| Crystal | Space group | System | Functional | Remark | Result |
|---|---|---|---|---|---|
| CaV₂O₆ | C2/m, no. 12 | oxygen vacancy, lattice site 4i, frac. coords [0.09, 0, 0.73] | DD-RSH-CAM | further charges may be stable | ε(2+/1+) − E_v 2.09 eV; E_c − ε(2+/1+) 4.32 eV |
| UCm₆O₁₂ | R-3, no. 148 | - | r²SCAN | - | energy offset ΔE to the next same-spin valence band 0.00 eV |
| ordered BaHf₀.₂₅Ti₀.₇₅O₃ | R3m, no. 160 | - | r²SCAN | - | cell volume per atom 13 Å^3/atom |
| Pd₂PtAg₂Au₂ | C2/m, no. 12 | - | r²SCAN | - | plasma frequency 4.16 eV; √⟨v_F²⟩ 4.81 ×10⁵ m/s; figure of merit ρ_0λ 17.1 ×10⁻¹⁶ Ω m²; minimum unscreened plasma frequency 3.84 eV; largest intraband plasma frequency 4.51 eV; ρ_0λ along the best axis 14.9 ×10⁻¹⁶ Ω m² |